First-principles data

r2SCAN gives the (100) surface of CaLaPtCu (Amm2) (ending in half a plane of CaPt over LaCu) a γ_surf of 1.07 J/m2. r2SCAN gives Cm(SO₄)F (Pnma, orthorhombic) an energy above the ground-state hull of 0.0 meV/atom, a cohesive energy (E_coh) of 5.33 eV atom⁻¹, a density ρ of 5.98 g/cc, a total magnetic moment of 0.00 μB per formula unit and a spin-orbit-corrected formation energy per atom of -2.608 eV atom⁻¹. r2SCAN predicts that a (101̄0) slab of ordered Cs₀.₅K₀.₅NaTe (P3̄m1, trigonal) (9.3 Å film) has a conduction band minimum below the vacuum level of 2.35 eV. r2SCAN gives Hf₂NiSi₂ (P4/mbm, tetragonal) an EFG tensor eigenvalue Vzz for Hf of -14.2 ×10²¹ V/m², an asymmetry parameter η of the Hf EFG tensor of 0.24, a Hf NQCC (absolute value) of 1153 MHz, a highest zero-field quadrupole resonance frequency of the Hf nuclei of 246 MHz, an EFG tensor eigenvalue Vzz for Ni of -2.72 ×10²¹ V/m² and an asymmetry parameter η of the Ni EFG tensor of 0.00.